- ZrTi2Si3O12 (P1, No. 1): PBE+U enthalpy of mixing ΔH_mix from the P2 end members TiSiO4 and ZrSiO4 -1.887 meV per atom